[DFT-r2SCAN] ordered Mg0.5Cd0.5SiP2 in I-4, (001) surface plane, terminated by a half layer of CdSi over 2 P, from the bulk band edges: surface ionization energy = 5.23 eV